Simulation summary

Compound  Space group  Theory  Result
La<sub>2</sub>GaAl<sub>2</sub>Sn  P-6m2  PET-MAD-S 1.6 (machine-learned potential)  unit cell volume 153.8 Å³; number of atoms in the cell 6
Ca2PO3N  Pnma  r2SCAN+rVV10  unit cell volume 340.8 Å³; number of formula units Z 4
KAuTe  Pmma  DFT (r2SCAN)  unit cell volume (Z = 2) 204.8 Å³
CdHg3Se2STe  Cm  Stillinger-Weber (force field)  unit cell volume 457.4 Å³; number of formula units Z 2